First-principles data

## GaPO4 [C2221]
DFT (r2SCAN) results
highest thickness-shear piezoelectric coupling K²: 5.0 %
thin-film piezo coefficient e31f (max.): 0.33 C m⁻²
maximum piezoelectric energy-harvesting figure of merit (FOM): 2.5 GPa